First-principles data

compound	case	method	remark	net magnetization [μB per atom]
MoSn3Se8	sheet	v2-sregTM	not the ground state	0.10